{"compound": "BeTe", "space_group": "P4_2/mnm, No. 136", "method": "PBEsol", "cell volume [Å³]": 185.9, "number of formula units Z": 4}
{"compound": "Zn2ScPd3", "space_group": "P4/mmm, No. 123", "method": "vdW-DF-C09", "cell volume [Å³]": 89.58, "number of atoms in the cell": 6}
{"compound": "Cs2ThCl6", "space_group": "Fm-3m, No. 225", "method": "r²SCAN+rVV10", "cell volume (36 atoms) [Å³]": 1197}
{"compound": "Ba2HgP2", "space_group": "I4/mmm", "method": "PET-OMat-S (machine-learned potential)", "cell volume [Å³]": 362.4, "number of atoms in the cell": 10}
{"compound": "AlGa3S4Te2", "space_group": "Cm", "method": "MS1", "cell volume (20 atoms) [Å³]": 529.3, "volume per atom [Å³]": 26.46}
{"compound": "C5H10N3O4P", "space_group": "P-1", "method": "r²SCAN+rVV10", "cell volume (Z = 2) [Å³]": 407.1}
{"compound": "GaI", "space_group": "Cmcm, No. 63", "method": "HSE06+D3", "cell volume (Z = 4) [Å³]": 235.2, "volume per atom [Å³]": 29.40}
{"compound": "yellow-phase CsSnI3", "method": "optB88-vdW", "cell volume [Å³]": 880.8, "number of atoms in the cell": 20}